Computed values

r2SCAN+U run on Ni2FeO6 (P-31m) finished: unit cell volume (9 atoms) = 93.96 Å³
DFT (PBE) run on wurtzite mercury selenide finished: unit cell volume = 123.8 Å³, number of formula units Z = 2
r2SCAN meta-GGA run on trigonal MoTiSi3C5 (P3m1) finished: unit cell volume (Z = 1) = 114.1 Å³, volume per atom = 11.41 Å³
r2SCAN+U run on K4NaNi3F12 (Im-3m) finished: unit cell volume (40 atoms) = 527.2 Å³, volume per atom = 13.18 Å³
DFT (PBE) run on fcc iridium (Fm-3m) finished: unit cell volume = 57.98 Å³, number of atoms in the cell = 4
r2SCAN meta-GGA run on tetragonal NaCaBN2 (I4mm) finished: unit cell volume (10 atoms) = 134.3 Å³
PBE+D3(BJ) run on orthorhombic InGa3Sb2As2 (Amm2) finished: unit cell volume = 440.8 Å³, number of atoms in the cell = 16
DFT (PBEsol) run on trigonal ordered In0.5Al0.5N (P3m1) finished: unit cell volume (8 atoms) = 103.3 Å³, volume per atom = 12.91 Å³
DFT (PBE) run on monoclinic Pb2Sn4S3Se3 (P2/m) finished: unit cell volume = 330.1 Å³, number of formula units Z = 1, volume per atom = 27.51 Å³
r2SCAN+rVV10 run on monoclinic C14H12CdN8S2 (C2/c) finished: unit cell volume = 1649 Å³, number of atoms in the cell = 148
MACE-MPA-0 (machine-learned potential) run on cubic CaAgAuIn (F-43m) finished: unit cell volume = 350.7 Å³, number of atoms in the cell = 16
TPSS run on cubic Ba2ZrTaO6 (Fm-3m) finished: unit cell volume (40 atoms) = 575.3 Å³
PET-MAD-S 1.6 (machine-learned potential) run on CSi7 (P3m1) finished: unit cell volume = 140.5 Å³, number of atoms in the cell = 8, volume per atom = 17.56 Å³
r2SCAN meta-GGA run on hexagonal Cr4SnGeC2 (P-6m2) finished: unit cell volume = 102.6 Å³, number of formula units Z = 1, volume per atom = 12.83 Å³
OFR2 run on Mg2TaN3 (Cmc21) finished: unit cell volume = 313.8 Å³, number of atoms in the cell = 24
HSE06 hybrid DFT run on Ta8Ru3Zn (P4/mmm) finished: unit cell volume (Z = 1) = 197.7 Å³